Computed values

calcium fluoride [P42/mnm] by r2SCAN => first-neighbor distance r(Ca–F) 2.25 Å
KCoTeO6 [P312] by r2SCAN+U => electron DOS effective mass 7.2 m0, effective conduction band density of states (300 K) 4.8e+20 per cm³, gap to the next-higher conduction band in the same spin channel 0.03 eV, absolute energy difference between the majority- and minority-spin conduction band edges 0.42 eV, hole mass 2.7 m0, valence-band density-of-states effective mass 2.7 m0
SrLaAgSe3 [Pnma] by r2SCAN+rVV10 shifted to the HSE06 gap => long-wavelength refractive index 2.55, high-frequency dielectric constant ε∞ 6.51, index of refraction at 589 nm 2.77, Δn (long-wavelength limit) 0.034, Δn at 589 nm 0.042, direct absorption edge (α = 1 μm⁻¹) 2.70 eV
TiWPtAl3 [Amm2], -2% uniaxial strain along [010] by AM05 => density of states N(E) averaged over approximately EF ± 0.2 eV 0.317 states/eV per atom